crystal  space group  functional  calculated E_g [eV]
AlInO3  Pnma  HSE06  4.1
Y3CmZr4O14  R-3m  HSE06  4.0